First-principles data

Q: What does r²SCAN give for AlAsO4 (space group I-4)?
A: The unit cell volume is 195.2 Å³ and the number of atoms in the cell is 12.

Q: What does r²SCAN give for Ni6Fe3Si3O16 (space group Cm)?
A: The unit cell volume (Z = 2) is 545.4 Å³.